First-principles data

Task: estimate the r2SCAN result for AuInO$_2$ (gold indium oxide) (C2/m, #12).
Answer: cell volume 2363 Å³, number of atoms in the cell 160 and volume per atom 14.77 Å³

Q: What does r2SCAN+rVV10 give for PbThF6 (Pmma)?
A: The cell volume (Z = 2) is 228.8 Å³.

Q: What does r2SCAN give for L10 PdCd?
A: The cell volume is 33.80 Å³, the number of atoms in the cell is 2 and the volume per atom is 16.90 Å³.

Q: What does HSE06 give for Ba$_3$GeTe$_4$ (P4/mmm, #123)?
A: The cell volume (Z = 1) is 320.2 Å³.

Q: What does PBEsol give for beta-Ge$_3$N$_4$?
A: The cell volume (Z = 2) is 173.0 Å³.

Q: What does PBEsol give for MgNiO$_2$ (magnesium nickel oxide) (Pmmm, #47)?
A: The cell volume (Z = 1) is 35.88 Å³ and the volume per atom is 8.971 Å³.

Task: estimate the r2SCAN result for TiP$_4$O$_{12}$ (Pbcn, #60).
Answer: cell volume 944.5 Å³ and number of formula units Z 4

Task: estimate the r2SCAN result for intermetallic LaNiIn (C2/m, #12).
Answer: cell volume (Z = 4) 274.1 Å³

Q: What does PBE give for W$_2$CrO$_9$ (tungsten chromium oxide) (Cmmm, #65)?
A: The cell volume (Z = 2) is 321.6 Å³.

Task: estimate the MACE-MPA-0 (machine-learned potential) result for In$_3$AlO$_6$ (indium aluminum oxide) (R3, #146).
Answer: cell volume (hexagonal axes) 357.0 Å³, number of formula units Z 3 and volume per atom 11.90 Å³

Q: What does PET-OMat-S (machine-learned potential) give for B2 BePd (Pm-3m)?
A: The cell volume is 22.58 Å³ and the number of atoms in the cell is 2.

Task: estimate the HSE06 result for K2NaLiTeSe (I212121).
Answer: cell volume 720.0 Å³ and number of atoms in the cell 24

Q: What does MACE-MPA-0 (machine-learned potential) give for Ge$_5$Si$_3$ (Pmm2, #25)?
A: The cell volume is 176.5 Å³, the number of formula units Z is 1 and the volume per atom is 22.06 Å³.

Q: What does PET-OMAD-S (machine-learned potential) give for NaAlTe$_2$ (sodium aluminum telluride) (I4/mcm, #140)?
A: The cell volume (16 atoms) is 448.1 Å³.

Q: What does MACE-MPA-0 (machine-learned potential) give for Zn$_6$MnO$_8$ (zinc manganese oxide) (Fm$\bar{3}$m, #225)?
A: The cell volume (60 atoms) is 641.1 Å³.

Q: What does PBEsol give for MgCuAl (Imma)?
A: The cell volume (12 atoms) is 186.1 Å³.